HISS run on MnIrCoSi (space group F-43m), under 12 GPa finished: lowest optical phonon at the zone centre (negative if imaginary) = 229.6 cm⁻¹